DFT results

Ba3HgHf4O12 [I4/mmm, tetragonal] by HSE06 => unit cell volume 565.6 Å³, number of atoms in the cell 40
LuSiNO2 [Imma] by PBEsol => unit cell volume (20 atoms) 186.9 Å³
TbInO3 [P63cm, hexagonal] by PBE+D3 => unit cell volume 428.4 Å³, number of formula units Z 6
Hf2Nb5 [R-3m, rhombohedral] by PBEsol => unit cell volume (hexagonal axes, Z = 3) 388.2 Å³
ZnB12O14(OH)10 [P21/c, monoclinic] by r2SCAN+D4 => unit cell volume 823.4 Å³, number of formula units Z 2
BaSrAl4O8 [P-31m, trigonal] by r2SCAN => unit cell volume 190.0 Å³, number of formula units Z 1
LaYS2 [R3m, rhombohedral] by r2SCAN => unit cell volume (hexagonal axes) 284.1 Å³, number of atoms in the cell 12
LaYV2O6 [P4/mmm, tetragonal] by PBE => unit cell volume 115.5 Å³, number of atoms in the cell 10